With SevenNet-l3i5 (machine-learned potential), we obtain for calcite-type aluminium orthoborate (#167) a volume of the unit cell (hexagonal axes) of 244.3 Å³ and a number of formula units Z of 6.

Calculations on Al2IrO6 (P42/mnm) with DFT-r2SCAN yield a unit-cell volume (18 atoms) of 170.5 Å³.

Calculations on rhombohedral HfMg$_{2}$PO$_{6}$ (#146) with DFT-PBEsol yield a unit-cell volume (hexagonal axes, Z = 3) of 330.1 Å³.

Calculations on LiCuO2 (C2/m) with DFT-PBEsol yield a unit cell volume of 74.29 Å³, a number of atoms in the cell of 8 and a volume per atom of 9.286 Å³.

Calculations on cubic AuNbTaHf (#216) with DFT (LDA) yield a cell volume (16 atoms) of 280.3 Å³.

With DFT-PBEsol, we obtain for rock-salt BaSe (Fm-3m) a cell volume V (Z = 4) of 281.0 Å³.

With r2SCAN+U, we obtain for monoclinic VPtO$_{4}$ (#12) a unit cell volume (24 atoms) of 315.8 Å³ and a volume per atom of 13.16 Å³.

Calculations on In3GaPSb3 (Pmm2) with r2SCAN+D3(BJ)-ATM yield a unit cell volume of 245.5 Å³ and a number of atoms in the cell of 8.

With DFT-PBEsol, we obtain for tetragonal Pt$_{2}$Th (#139) a unit cell volume (12 atoms) of 245.8 Å³.

Calculations on triclinic (H$_{3}$O)$_{8}$NiSn$_{3}$Cl$_{24}$·32H$_{2}$O (#2) with r2SCAN+rVV10 yield a cell volume V of 1696 Å³ and a number of formula units Z of 1.

With DFT-r2SCAN, we obtain for Pt8Ag14F (P3m1) a volume of the conventional unit cell of 367.1 Å³ and a number of formula units Z of 1.

Calculations on tetragonal TaZr$_{4}$C$_{4}$ (#87) with r2SCAN+rVV10 yield a unit cell volume of 250.9 Å³, a number of formula units Z of 2 and a volume per atom of 13.94 Å³.